Simulation summary

Hf2Mn3Ni [R-3m] by r²SCAN => unit-cell volume (hexagonal axes) 278.5 Å³, number of formula units Z 3, volume per atom 15.47 Å³
HfNb2C3 [P-3m1] by GGA-PBEsol => unit-cell volume 68.32 Å³, number of formula units Z 1
Pd2Se3 [R-3c] by PET-OMat-S (machine-learned potential) => unit-cell volume (hexagonal axes, Z = 6) 621.7 Å³
potassium tin technetium selenide KSn30TcSe32 [P1] by r²SCAN+rVV10 => unit-cell volume (64 atoms) 1732 Å³, volume per atom 27.07 Å³
Ba2Ca13Pt6In3 [C2/m] by GGA-PBEsol => unit-cell volume (Z = 4) 2687 Å³
WGeSi2O8 [Pmmm] by r²SCAN => unit-cell volume 110.0 Å³, number of formula units Z 1
α-PbO2-type magnesium dihydride by GGA-PBE => unit-cell volume 121.0 Å³, number of atoms in the cell 12
Ag3OF [C2/m] by r²SCAN => unit-cell volume 297.8 Å³, number of atoms in the cell 20
Pd3Te4 [C2/m] by r²SCAN+rVV10 => unit-cell volume 325.1 Å³, number of atoms in the cell 14
AgBe2InTe4 [I-4] by r²SCAN => unit-cell volume (Z = 2) 442.6 Å³
yttrium thallium nitride Y3TlN [Pm-3m] by r²SCAN => unit-cell volume 111.0 Å³, number of atoms in the cell 5
YSn2 [I41/amd] by PET-OMat-S (machine-learned potential) => unit-cell volume 349.1 Å³, number of atoms in the cell 12
Ga3In2Bi5 [I-4m2] by HSE06 => unit-cell volume (20 atoms) 690.9 Å³
lithium thallium indium iodide Li2TlInI4 [P2/m] by r²SCAN+rVV10 => unit-cell volume (Z = 1) 267.7 Å³
W2CoPt [Pmmm] by GGA-PBEsol => unit-cell volume 56.03 Å³, number of formula units Z 1
Pb6S3Se2Te [C2/m] by GGA-PBEsol => unit-cell volume 664.6 Å³, number of atoms in the cell 24
Te2MoO9 [Cmmm] by PET-MAD-S 1.6 (machine-learned potential) => unit-cell volume (24 atoms) 351.6 Å³
Mg2Pb5Se2Te5 [R3m] by PET-OMat-S (machine-learned potential) => unit-cell volume (hexagonal axes, 42 atoms) 1710 Å³, volume per atom 40.72 Å³
magnesium gallium germanide Mg2GaGe [Amm2] by r²SCAN => unit-cell volume 157.6 Å³, number of atoms in the cell 8
SnSSe [Cc] by PBE+D3 (remark: doubtful: it relaxed to a cell whose proportions differ from the given one's by over 8%) => unit-cell volume (12 atoms) 353.8 Å³
titanium tungsten silicide Ti2WSi6 [C222] by GGA-PBEsol => unit-cell volume (18 atoms) 244.3 Å³, volume per atom 13.57 Å³
Sr2In intermetallic [I4/mmm] by OFR2 => unit-cell volume 237.7 Å³, number of formula units Z 2
magnesium germanium diphosphide [P3m1] by AM05 => unit-cell volume 92.22 Å³, number of formula units Z 1
tin phosphide Sn2P [I4_1/amd] by PET-MAD-S 1.6 (machine-learned potential) => unit-cell volume (12 atoms) 282.2 Å³
Cu2GeSe3 [P31m] by r²SCAN => unit-cell volume (Z = 2) 261.8 Å³
FeOs4Al3 [P4/mmm] by r²SCAN => unit-cell volume (Z = 1) 106.6 Å³, volume per atom 13.33 Å³
BaMg3GeBiF [P-3m1] by r²SCAN+rVV10 => unit-cell volume (Z = 2) 353.6 Å³, volume per atom 25.26 Å³
RaNiBr6 [R-3m] by optB86b-vdW => unit-cell volume (hexagonal axes) 685.7 Å³, number of formula units Z 3
CaMgSi2P4 [I-4] by PET-MAD-S 1.6+D3(BJ) (machine-learned potential) => unit-cell volume (Z = 2) 335.5 Å³, volume per atom 20.97 Å³
Ni2CuAl3 intermetallic [Pm] by EAM (force field) (remark: doubtful: it relaxed to a cell whose proportions differ from the given one's by over 8%) => unit-cell volume 84.76 Å³, number of atoms in the cell 6
Mo2CrS2Se4 [P3m1] by LDA (remark: not the ground state; doubtful) => unit-cell volume 167.1 Å³, number of formula units Z 1
MgY2O4 [Cmce] by HSE06 => unit-cell volume 341.0 Å³, number of atoms in the cell 28